Computed values

Al3IrSn2Y3 (space group P-62m); r2SCAN; Y-4d N(E_F) per eV per Y atom 0.42; Ir-5d N(E_F) per eV per Ir atom 0.19; Al-3p N(E_F) per eV per Al atom 0.12; Sn-5s N(E_F) per eV per Sn atom 0.007; Sn-5p N(E_F) per eV per Sn atom 0.079
Al2Ca2O5 (space group Ima2), niobium at the calcium position (Nb_Ca), site fraction 1/8; HSE06; substitutional energy 4.81 eV